Computed values

With r²SCAN+rVV10 shifted to the HSE06 gap, we obtain for KGdS₂ [No. 166] a photon energy hν at the 1 per micron onset of direct absorption of 3.57 eV, a theoretical onset energy in excess of the band gap Eg of 0.33 eV, a photon energy hν at the 10 per micron onset of direct absorption of 3.88 eV, a direct absorption coefficient at 589 nm of 0.00 per μm and a limiting efficiency of a 0.5-micrometre-thick solar cell based on the direct absorption spectrum of 1.3 %. With r²SCAN shifted to the HSE06 gap, we obtain for Ba₅Gd₈Zn₄O₂₁ [No. 87] a photon energy hν at the 1 per micron onset of direct absorption of 5.33 eV, a theoretical onset energy in excess of the band gap Eg of 0.58 eV, a photon energy hν at the 10 per micron onset of direct absorption of 5.74 eV, a direct absorption coefficient at 589 nm of 0.00 per μm and a limiting efficiency of a 0.5-micrometre-thick solar cell based on the direct absorption spectrum of 0.0 %. Calculations on Ba₂LaUO₆ [No. 87] with r²SCAN+U shifted to the HSE06 gap yield a photon energy hν at the 1 per micron onset of direct absorption of 5.36 eV, a theoretical onset energy in excess of the band gap Eg of 1.42 eV, a photon energy hν at the 10 per micron onset of direct absorption of 5.75 eV, a direct absorption coefficient at 589 nm of 0.00 per μm and a limiting efficiency of a 0.5-micrometre-thick solar cell based on the direct absorption spectrum of 0.0 %. Calculations on GdLu₇O₁₂ [No. 24] with r²SCAN shifted to the HSE06 gap yield a photon energy hν at the 1 per micron onset of direct absorption of 5.32 eV, a theoretical onset energy in excess of the band gap Eg of 0.07 eV, a photon energy hν at the 10 per micron onset of direct absorption of 6.42 eV, a direct absorption coefficient at 589 nm of 0.00 per μm and a limiting efficiency of a 0.5-micrometre-thick solar cell based on the direct absorption spectrum of 0.0 %. With r²SCAN shifted to the HSE06 gap, we obtain for Ba₃Np₂PuO₉ [No. 12] a photon energy hν at the 1 per micron onset of direct absorption of 3.28 eV, a theoretical onset energy in excess of the band gap Eg of 0.48 eV, a photon energy hν at the 10 per micron onset of direct absorption of 3.32 eV, a direct absorption coefficient at 589 nm of 0.00 per μm and a limiting efficiency of a 0.5-micrometre-thick solar cell based on the direct absorption spectrum of 2.3 %. With r²SCAN shifted to the HSE06 gap, we obtain for MnAl₂SeS₃ [No. 1] a photon energy hν at the 1 per micron onset of direct absorption of 3.80 eV, a theoretical onset energy in excess of the band gap Eg of 0.13 eV, a photon energy hν at the 10 per micron onset of direct absorption of 4.37 eV, a direct absorption coefficient at 589 nm of 0.00 per μm and a limiting efficiency of a 0.5-micrometre-thick solar cell based on the direct absorption spectrum of 0.3 %. With r²SCAN+rVV10 shifted to the HSE06 gap, we obtain for Tl2UCl5F [Cm] a photon energy hν at the 1 per micron onset of direct absorption of 3.44 eV, a theoretical onset energy in excess of the band gap Eg of 0.07 eV, a photon energy hν at the 10 per micron onset of direct absorption of 5.92 eV, a direct absorption coefficient at 589 nm of 0.00 per μm and a limiting efficiency of a 0.5-micrometre-thick solar cell based on the direct absorption spectrum of 0.7 %. Calculations on C₁₅H₈F₅NO₃ [No. 4] with r²SCAN+rVV10 shifted to the HSE06 gap yield a photon energy hν at the 1 per micron onset of direct absorption of 4.46 eV, a theoretical onset energy in excess of the band gap Eg of 0.04 eV, a photon energy hν at the 10 per micron onset of direct absorption of 4.46 eV, a direct absorption coefficient at 589 nm of 0.00 per μm and a limiting efficiency of a 0.5-micrometre-thick solar cell based on the direct absorption spectrum of 0.0 %. Calculations on LuSeCl [Pmmn] with r²SCAN+rVV10 shifted to the HSE06 gap yield a photon energy hν at the 1 per micron onset of direct absorption of 4.04 eV, a theoretical onset energy in excess of the band gap Eg of 0.97 eV, a photon energy hν at the 10 per micron onset of direct absorption of 4.13 eV, a direct absorption coefficient at 589 nm of 0.00 per μm and a limiting efficiency of a 0.5-micrometre-thick solar cell based on the direct absorption spectrum of 0.1 %. Calculations on Ag₂PbSnF₈ [No. 10] with r²SCAN shifted to the HSE06 gap yield a photon energy hν at the 1 per micron onset of direct absorption of 3.90 eV, a theoretical onset energy in excess of the band gap Eg of 0.20 eV, a photon energy hν at the 10 per micron onset of direct absorption of 6.28 eV, a direct absorption coefficient at 589 nm of 0.00 per μm and a limiting efficiency of a 0.5-micrometre-thick solar cell based on the direct absorption spectrum of 0.1 %. With r²SCAN+rVV10 shifted to the HSE06 gap, we obtain for (NO₂)BiF₆ [No. 65] a photon energy hν at the 1 per micron onset of direct absorption of 5.40 eV, a theoretical onset energy in excess of the band gap Eg of 0.33 eV, a photon energy hν at the 10 per micron onset of direct absorption of 5.76 eV, a direct absorption coefficient at 589 nm of 0.00 per μm and a limiting efficiency of a 0.5-micrometre-thick solar cell based on the direct absorption spectrum of 0.0 %. With r²SCAN+rVV10 shifted to the HSE06 gap, we obtain for Se2O5 [P21/c] a photon energy hν at the 1 per micron onset of direct absorption of 4.68 eV, a theoretical onset energy in excess of the band gap Eg of 0.00 eV, a photon energy hν at the 10 per micron onset of direct absorption of 4.83 eV, a direct absorption coefficient at 589 nm of 0.00 per μm and a limiting efficiency of a 0.5-micrometre-thick solar cell based on the direct absorption spectrum of 0.0 %. With r²SCAN+U shifted to the HSE06 gap, we obtain for BaCuCoF₆ [No. 5] a photon energy hν at the 1 per micron onset of direct absorption of 3.56 eV, a theoretical onset energy in excess of the band gap Eg of 0.00 eV, a direct absorption coefficient at 589 nm of 0.00 per μm and a limiting efficiency of a 0.5-micrometre-thick solar cell based on the direct absorption spectrum of 0.8 %. With r²SCAN shifted to the HSE06 gap, we obtain for Li2Sr2Nb4O13 [I4/mmm] a photon energy hν at the 1 per micron onset of direct absorption of 4.10 eV, a theoretical onset energy in excess of the band gap Eg of 1.18 eV, a photon energy hν at the 10 per micron onset of direct absorption of 4.27 eV, a direct absorption coefficient at 589 nm of 0.00 per μm and a limiting efficiency of a 0.5-micrometre-thick solar cell based on the direct absorption spectrum of 0.4 %. With r²SCAN+rVV10 shifted to the HSE06 gap, we obtain for C₅H₁₂N₂O [No. 15] a photon energy hν at the 1 per micron onset of direct absorption of 6.27 eV, a theoretical onset energy in excess of the band gap Eg of 0.21 eV, a photon energy hν at the 10 per micron onset of direct absorption of 6.35 eV, a direct absorption coefficient at 589 nm of 0.00 per μm and a limiting efficiency of a 0.5-micrometre-thick solar cell based on the direct absorption spectrum of 0.0 %. With r²SCAN+rVV10 shifted to the HSE06 gap, we obtain for C₇H₆BNO₂ [No. 43] a photon energy hν at the 1 per micron onset of direct absorption of 4.52 eV, a theoretical onset energy in excess of the band gap Eg of 0.02 eV, a photon energy hν at the 10 per micron onset of direct absorption of 4.52 eV, a direct absorption coefficient at 589 nm of 0.00 per μm and a limiting efficiency of a 0.5-micrometre-thick solar cell based on the direct absorption spectrum of 0.0 %. Calculations on Hg3GeTe2F6 [P-3m1] with r²SCAN+rVV10 shifted to the HSE06 gap yield a photon energy hν at the 1 per micron onset of direct absorption of 3.66 eV, a theoretical onset energy in excess of the band gap Eg of 0.32 eV, a photon energy hν at the 10 per micron onset of direct absorption of 3.69 eV, a direct absorption coefficient at 589 nm of 0.00 per μm and a limiting efficiency of a 0.5-micrometre-thick solar cell based on the direct absorption spectrum of 0.6 %. Calculations on Sr2LaNbO6 [P21/c] with r²SCAN shifted to the HSE06 gap yield a photon energy hν at the 1 per micron onset of direct absorption of 5.09 eV, a theoretical onset energy in excess of the band gap Eg of 0.35 eV, a photon energy hν at the 10 per micron onset of direct absorption of 5.35 eV, a direct absorption coefficient at 589 nm of 0.00 per μm and a limiting efficiency of a 0.5-micrometre-thick solar cell based on the direct absorption spectrum of 0.0 %. Calculations on K₅Eu₂Si₄O₁₃F [No. 11] with r²SCAN shifted to the HSE06 gap yield a photon energy hν at the 1 per micron onset of direct absorption of 3.59 eV, a theoretical onset energy in excess of the band gap Eg of 0.25 eV, a photon energy hν at the 10 per micron onset of direct absorption of 9.12 eV, a direct absorption coefficient at 589 nm of 0.00 per μm and a limiting efficiency of a 0.5-micrometre-thick solar cell based on the direct absorption spectrum of 1.0 %. With r²SCAN+rVV10 shifted to the HSE06 gap, we obtain for C₂₂H₂₈Br₂N₄O₂PtS₂ [No. 2] a photon energy hν at the 1 per micron onset of direct absorption of 3.26 eV, a theoretical onset energy in excess of the band gap Eg of 0.01 eV, a direct absorption coefficient at 589 nm of 0.00 per μm and a limiting efficiency of a 0.5-micrometre-thick solar cell based on the direct absorption spectrum of 2.4 %. Calculations on Rb₂Zr₆O₁₃ [No. 12] with r²SCAN shifted to the HSE06 gap yield a photon energy hν at the 1 per micron onset of direct absorption of 6.09 eV, a theoretical onset energy in excess of the band gap Eg of 0.04 eV, a photon energy hν at the 10 per micron onset of direct absorption of 6.38 eV, a direct absorption coefficient at 589 nm of 0.00 per μm and a limiting efficiency of a 0.5-micrometre-thick solar cell based on the direct absorption spectrum of 0.0 %. With r²SCAN shifted to the HSE06 gap, we obtain for Ca₄Nb₂O₉ [No. 14] a photon energy hν at the 1 per micron onset of direct absorption of 5.05 eV, a theoretical onset energy in excess of the band gap Eg of 0.10 eV, a photon energy hν at the 10 per micron onset of direct absorption of 5.24 eV, a direct absorption coefficient at 589 nm of 0.00 per μm and a limiting efficiency of a 0.5-micrometre-thick solar cell based on the direct absorption spectrum of 0.0 %. Calculations on CoSc₂SnO₆ [No. 146] with r²SCAN+U shifted to the HSE06 gap yield a photon energy hν at the 1 per micron onset of direct absorption of 4.44 eV, a theoretical onset energy in excess of the band gap Eg of 0.28 eV, a photon energy hν at the 10 per micron onset of direct absorption of 5.34 eV, a direct absorption coefficient at 589 nm of 0.00 per μm and a limiting efficiency of a 0.5-micrometre-thick solar cell based on the direct absorption spectrum of 0.0 %. With r²SCAN shifted to the HSE06 gap, we obtain for Cs2TlSc3F12 [R-3m] a photon energy hν at the 1 per micron onset of direct absorption of 6.82 eV, a theoretical onset energy in excess of the band gap Eg of 0.27 eV, a photon energy hν at the 10 per micron onset of direct absorption of 6.90 eV, a direct absorption coefficient at 589 nm of 0.00 per μm and a limiting efficiency of a 0.5-micrometre-thick solar cell based on the direct absorption spectrum of 0.0 %. With r²SCAN+rVV10 shifted to the HSE06 gap, we obtain for struvite (NH₄MgPO₄·6H₂O) a photon energy hν at the 1 per micron onset of direct absorption of 7.98 eV, a theoretical onset energy in excess of the band gap Eg of 1.26 eV, a photon energy hν at the 10 per micron onset of direct absorption of 8.43 eV, a direct absorption coefficient at 589 nm of 0.00 per μm and a limiting efficiency of a 0.5-micrometre-thick solar cell based on the direct absorption spectrum of 0.0 %. Calculations on K3Ce3ThSe8 [R-3m] with r²SCAN+rVV10 shifted to the HSE06 gap yield a photon energy hν at the 1 per micron onset of direct absorption of 3.13 eV, a theoretical onset energy in excess of the band gap Eg of 0.12 eV, a photon energy hν at the 10 per micron onset of direct absorption of 4.97 eV, a direct absorption coefficient at 589 nm of 0.00 per μm and a limiting efficiency of a 0.5-micrometre-thick solar cell based on the direct absorption spectrum of 2.5 %. Calculations on Rb₄GaBr₇ [No. 5] with r²SCAN+rVV10 shifted to the HSE06 gap yield a photon energy hν at the 1 per micron onset of direct absorption of 3.84 eV, a theoretical onset energy in excess of the band gap Eg of 0.10 eV, a direct absorption coefficient at 589 nm of 0.00 per μm and a limiting efficiency of a 0.5-micrometre-thick solar cell based on the direct absorption spectrum of 0.3 %. Calculations on TlGeCl3 [P21/m] with r²SCAN+rVV10 shifted to the HSE06 gap yield a photon energy hν at the 1 per micron onset of direct absorption of 4.00 eV, a theoretical onset energy in excess of the band gap Eg of 0.03 eV, a photon energy hν at the 10 per micron onset of direct absorption of 4.32 eV, a direct absorption coefficient at 589 nm of 0.00 per μm and a limiting efficiency of a 0.5-micrometre-thick solar cell based on the direct absorption spectrum of 0.0 %. With r²SCAN+U shifted to the HSE06 gap, we obtain for Zn₅Co₁₉O₃₂ [No. 160] a photon energy hν at the 1 per micron onset of direct absorption of 3.54 eV, a theoretical onset energy in excess of the band gap Eg of 0.06 eV, a photon energy hν at the 10 per micron onset of direct absorption of 3.73 eV, a direct absorption coefficient at 589 nm of 0.00 per μm and a limiting efficiency of a 0.5-micrometre-thick solar cell based on the direct absorption spectrum of 1.1 %. Calculations on C12H8N2O5 [C2/c] with r²SCAN+rVV10 shifted to the HSE06 gap yield a photon energy hν at the 1 per micron onset of direct absorption of 2.98 eV, a theoretical onset energy in excess of the band gap Eg of 0.04 eV, a photon energy hν at the 10 per micron onset of direct absorption of 3.06 eV, a direct absorption coefficient at 589 nm of 0.00 per μm and a limiting efficiency of a 0.5-micrometre-thick solar cell based on the direct absorption spectrum of 4.9 %. Calculations on SrIn₂As₂O₇ [No. 155] with r²SCAN shifted to the HSE06 gap yield a photon energy hν at the 1 per micron onset of direct absorption of 4.43 eV, a theoretical onset energy in excess of the band gap Eg of 0.14 eV, a photon energy hν at the 10 per micron onset of direct absorption of 4.55 eV, a direct absorption coefficient at 589 nm of 0.00 per μm and a limiting efficiency of a 0.5-micrometre-thick solar cell based on the direct absorption spectrum of 0.0 %. With r²SCAN+rVV10 shifted to the HSE06 gap, we obtain for C₁₂H₂₄MnN₁₀O₁₀ [No. 2] a photon energy hν at the 1 per micron onset of direct absorption of 5.48 eV, a theoretical onset energy in excess of the band gap Eg of 1.66 eV, a photon energy hν at the 10 per micron onset of direct absorption of 5.51 eV, a direct absorption coefficient at 589 nm of 0.00 per μm and a limiting efficiency of a 0.5-micrometre-thick solar cell based on the direct absorption spectrum of 0.0 %.